First-principles data

According to r2SCAN, Cd₂Sn₃O₈ (No. 12) has a mean interatomic distance between cadmium and its 5 nearest neighbouring atoms of 2.305 Å.